Calculated properties

potassium yttrium tetrafluoride (#123)
functional: PET-MAD-S 1.6 (machine-learned potential)
lowest optical phonon at the zone centre (negative if imaginary): 134.1 cm⁻¹
mean lattice thermal conductivity at 300 K: 5.255 W/(m K)
lattice thermal conductivity across the c axis at 300 K: 6.417 W/(m K)
lattice thermal conductivity along the c axis at 300 K: 2.930 W/(m K)
mean lattice thermal conductivity at 300 K with a single isotope of each element: 5.261 W/(m K)

Ti3Ir2Pt (#123), +2.4% equibiaxial strain in (001), other strain components zero
functional: PET-OMAD-S (machine-learned potential)
energy relative to the unstrained cell: 23.21 meV/atom
mean in-plane stress, positive in tension: 9.958 GPa

Li3UO4 (#65)
functional: DFT-PBEsol
largest spin moment on one atom: 0.772 μB
energy relative to the I4/mmm order: 60.20 meV/atom

In2AlNP2 (#44), (010) face, 3.9 Å slab
functional: r2SCAN+D3(BJ)
surface ionization energy: 4.6 eV

lithium iron(III) oxide (#186), (0001) face
functional: DFT (r2SCAN)
surface energy: 0.9 J/m2

RbNa3Ag2As2 (#6)
functional: r2SCAN+rVV10
energy above hull: 50 meV/atom
cohesive energy: 2.49 eV/atom
density: 4.28 g/cm³

Ce2NSBr2 (#26)
functional: r2SCAN+rVV10
formation energy: -2.0 eV/atom

YPd3Au4 (#71)
functional: DFT (r2SCAN)
elastic constant (C11): 176 GPa
elastic constant (C12): 131 GPa
elastic constant (C13): 126 GPa
elastic constant (C22): 179 GPa
elastic constant (C23): 124 GPa
elastic constant (C33): 184 GPa

WRh2Ir (#63)
functional: DFT (r2SCAN)
field gradient Vzz (W): -6.71 ×10²¹ V/m²
field gradient's asymmetry (W): 0.37
field gradient Vzz (Rh): -1.86 ×10²¹ V/m²
field gradient's asymmetry (Rh): 0.94

LaPdGa (Pnma)
functional: DFT (r2SCAN)
elastic constant (C44): 34.7 GPa
elastic constant (C55): 21.4 GPa
elastic constant (C66): 20.7 GPa

HfSi5C6 (#146), ε_biax = -1.5% in the (0001) plane
functional: DFT (r2SCAN)
lowest optical phonon at the zone centre (negative if imaginary): 133.3 cm⁻¹
mean electronic relative permittivity: 7.850
long-wavelength refractive index (mean over directions): 2.802
birefringence (extraordinary less ordinary index): 0.087

Ti2Ru3As2 (R3m), (10-11) surface, ending in As over Ru, Ti, Ru, As and Ru, from the bulk band edges
functional: hybrid DFT (HSE06)
surface ionization energy: 4.4 eV

BaSrHfZrO6 (P21), electrons
functional: r2SCAN + spin-orbit coupling
highest power factor over relaxation time (300 K): 11 ×10¹⁰ W/(m K² s)
highest power factor over relaxation time (600 K): 37 ×10¹⁰ W/(m K² s)
highest power factor over relaxation time (900 K): 70 ×10¹⁰ W/(m K² s)

wolframite InTaO4 (P2/c), Ho on In's site, in the growth that favours it most
functional: r2SCAN with HSE06 band edges
formation energy with Fermi level at valence band top (charge 0): 0.30 eV

Mn5CoPt2 (#139)
functional: PBEsol+DMFT
largest lasting moment of a d shell in the paramagnet: 2.480 μB
largest instantaneous moment of a d shell: 2.995 μB

Ti2Co2Zn (#127)
functional: DFT (r2SCAN)
remark: metallic, and in good metals electrons carry most of the heat
bulk over shear modulus: 2.53
longitudinal sound speed: 5.62 km/s
transverse sound speed: 2.86 km/s
mean sound speed: 3.21 km/s
Debye temperature: 401 K
minimum lattice thermal conductivity: 1.1 W/(m K)

Al2InP3 (#182)
functional: DFT (r2SCAN)
lowest optical phonon at the zone centre (negative if imaginary): -42.32 cm⁻¹

RbK2NaBr4 (#63)
functional: r2SCAN+rVV10
calculated band gap: 4.6 eV

MgNbN2 (#194), (10-11) face
functional: DFT (r2SCAN)
work function: 3.2 eV

Mg2Cd3Se2Te3 (#44)
functional: SevenNet-l3i5 (machine-learned potential)
bulk modulus: 35 GPa

Ca2ReO4 (#61)
functional: hybrid DFT (HSE06)
calculated band gap: 2.8 eV

YVSb3 (Pbcm)
functional: DFT (r2SCAN)
nearest neighbours (V–Sb): 2.75 Å
nearest neighbours (Sb–Sb): 3.01 Å
nearest neighbours (Y–Sb): 3.18 Å

CdZn3Se4 (#115), +1.5% equibiaxial strain in (110), other strain components zero
functional: hybrid DFT (HSE06)
remark: without LO-TO splitting
highest zone-center phonon frequency: 224 cm-1

AgNiSe2 (#166)
functional: r2SCAN + spin-orbit coupling
orbital moments (spins along c, Ni): 0.045 μB
orbital moments (spins along a, Ni): 0.048 μB